Calculated properties

Task: estimate the r2SCAN+rVV10 result for CdGaAsS (Pca21).
Answer: net magnetic moment μ 0.00 μB per atom

Q: What does HSEsol give for In8N3As5 (I-4m2)?
A: The density of states N(E) averaged over approximately E_F ± 0.4 eV is 0.141 states/eV per atom.

Task: estimate the r²SCAN result for RhGa5 (I4/mcm).
Answer: NN Rh–Ga separation 2.40 Å

Task: estimate the r2SCAN+rVV10 result for Tl3UNp3S8 (R-3m).
Answer: calculated energy gap including spin-orbit interaction 0.00 eV

Task: estimate the r2SCAN+U+rVV10 result for alpha-chromium oxyhydroxide (R3m).
Answer: mean Cr Bader volume 7.8 Å^3, mean O Bader volume 12.7 Å^3 and mean H Bader volume 1.2 Å^3

Task: estimate the r2SCAN+rVV10 result for BaLaCl4 (C2/c).
Answer: real dielectric function ε_1(633 nm) 2.5 and imaginary part of the relative permittivity at 633 nm 2.9

Q: What does HSE06 give for the O-N pair (O_i–N_Ge) in germanium?
A: The total magnetisation (charge state +1) is 0 Bohr magnetons, the total magnetisation (charge state 0) is 1 Bohr magnetons and the total magnetisation (charge state -1) is 0 Bohr magnetons.

Q: What does r²SCAN give for Li3AlSiO5 (Pna2_1)?
A: The energy separation ΔE to the next valence band is 0.00 eV.

Q: What does r2SCAN+rVV10 give for a film of I4/mmm WSi2(001) on P-31m SrSb2O6(10-12)?
A: The shortest film–substrate distance is 1.64 Å and the interface dipole potential step ΔV is 0.14 eV.

Q: What does r²SCAN give for FrP3O8 (P-3)?
A: The energy separation ΔE to the next valence band is 0.00 eV.

Task: estimate the MACE-MPA-0 (machine-learned potential) result for La2InGa3Al4 (Amm2).
Answer: min. optical phonon freq. at Γ (imag. as negative) 57.47 1/cm

Q: What does r²SCAN give for Ba2Au2In (P4/mbm)?
A: The plasma energy ħω_p is 3.26 eV, the v_F,rms is 4.23 ×10⁵ m/s, the interconnect figure of merit ρλ is 21.4 ×10⁻¹⁶ Ω m², the smallest principal plasma frequency is 3.08 eV, the ω_p,max is 3.60 eV and the resistivity × MFP along the best axis is 19.5 ×10⁻¹⁶ Ω m².

Task: estimate the PET-OMAD-S (machine-learned potential) result for SrSn4Se5 (Immm) (-3% uniaxial deformation along [010]).
Answer: min. optical phonon freq. at Γ (imag. as negative) 40.37 1/cm

Q: What does r²SCAN give for NbW3Mo8 (Cmmm)?
A: The interband contribution to ε_2 at 0.5 eV is 25, the interband contribution to ε_2 at 0.75 eV is 23, the interband contribution to ε_2 at 1 eV is 23, the interband contribution to ε_2 at 1.25 eV is 23, the interband contribution to ε_2 at 1.5 eV is 28 and the interband contribution to ε_2 at 2 eV is 29.

Q: What does r2SCAN+rVV10 with HSE06 band edges give for P-3m1 MgCl2(0001) on P21/m HfSe3(001)?
A: The VBO (MgCl2 relative to HfSe3) is -3.29 eV and the CBO (MgCl2 relative to HfSe3) is 2.88 eV.

Task: estimate the r²SCAN result for the (001) facet of KPt2Sn (Pmmn).
Answer: γ_surf 0.27 J/m^2

Q: What does r²SCAN give for YRh2Si (P6_3/mmc)?
A: The plasma energy ħω_p is 3.11 eV, the v_F,rms is 4.61 ×10⁵ m/s, the interconnect figure of merit ρλ is 25.9 ×10⁻¹⁶ Ω m², the smallest principal plasma frequency is 1.74 eV, the ω_p,max is 4.80 eV and the resistivity × MFP along the best axis is 12.2 ×10⁻¹⁶ Ω m².

Q: What does r²SCAN give for MgZrPd (P-62m)?
A: The incompressibility is 109 GPa.

Task: estimate the r2SCAN with HSE06 band edges result for the O vacancy (V_O) in RbOH·H2O (Cmc2_1) (lattice site 4a (0 0.47 0.1), growth environment most favourable for its incorporation) (remark: further charges may be stable).
Answer: defect formation energy with E_F halfway between the VBM and CBM 1.73 eV

Task: estimate the r²SCAN result for La3Ru3Zn8 (Immm).
Answer: shear modulus 26.8 GPa, Young's modulus E 71.5 GPa, Poisson ratio (ν) 0.34, ρ 7.75 g cm⁻³, bulk modulus of elasticity 71.5 GPa and universal anisotropy factor A_U 1.2

Task: estimate the r2SCAN+rVV10 result for C13H20N2O5 (C2/c).
Answer: mean C Bader volume 8.3 Å^3, mean H Bader volume 6.0 Å^3, mean O Bader volume 15.3 Å^3 and mean N Bader volume 14.4 Å^3

Task: estimate the SCAN+rVV10 result for BClBrI (P2_1/m) (at a pressure of 1 GPa).
Answer: volume per atom 28.9 Å^3/atom

Q: What does r²SCAN give for Sr2Au2AsP (P-6m2)?
A: The elastic tensor component C11 is 153 GPa, the elastic tensor component C12 is 62.8 GPa, the elastic tensor component C13 is 28.3 GPa, the elastic tensor component C33 is 89.5 GPa and the elastic tensor component C44 is 31.0 GPa.

Task: estimate the DSH result for HfSn4S6Se4 (P3m1) ((0001) in-plane biaxial strain of -1.5%).
Answer: calculated energy band gap 1.00 eV